Calculated properties

According to GGA-PBEsol, SrPbW2O8 (space group I-4) has a unit-cell volume (24 atoms) of 351.9 Å³ and a volume per atom of 14.66 Å³.

According to LDA, Tl2SbBi (space group P4/mmm) has a unit cell volume (Z = 1) of 115.4 Å³.